Calculated properties

Task: estimate the PBE0+SOC result for Cs4Ba3SrBi4 (I-42m).
Answer: unit cell volume 1313 Å³, number of formula units Z 2 and volume per atom 54.73 Å³

Task: estimate the DFT-PBEsol result for InB4Sb5 (Imm2).
Answer: unit cell volume 405.8 Å³ and number of atoms in the cell 20